{"compound": "AlNb2W3", "space_group": "P4/mmm", "method": "PET-MAD-S 1.6 (machine-learned potential)", "cell volume (Z = 1) [Å³]": 98.43, "volume per atom [Å³]": 16.41}
{"compound": "rhombohedral scandium aluminate", "space_group": "No. 167", "method": "PBE", "volume of the unit cell (hexagonal axes, 30 atoms) [Å³]": 290.9, "volume per atom [Å³]": 9.697}
{"compound": "orthorhombic ZnGa₃Al₄", "space_group": "No. 53", "method": "r2SCAN", "conventional cell volume [Å³]": 259.0, "number of atoms in the cell": 16, "volume per atom [Å³]": 16.19}
{"compound": "rhombohedral sodium antimonate", "space_group": "No. 167", "method": "r2SCAN", "volume of the unit cell (hexagonal axes, 30 atoms) [Å³]": 342.9}
{"compound": "Fe3Pt2Ni3", "space_group": "P-4m2", "method": "PET-OMat-S (machine-learned potential)", "cell volume V (8 atoms) [Å³]": 100.5}
{"compound": "monoclinic LiAl₅Sb₄Te₂", "space_group": "No. 5", "method": "r2SCAN", "cell volume (Z = 4) [Å³]": 1419}
{"compound": "La3Ga2O2Br", "space_group": "I-4m2", "method": "r²SCAN+rVV10", "cell volume V [Å³]": 717.1, "number of formula units Z": 4}
{"compound": "cubic erbium arsenide", "space_group": "No. 225", "method": "r2SCAN", "unit cell volume [Å³]": 189.4, "number of atoms in the cell": 8}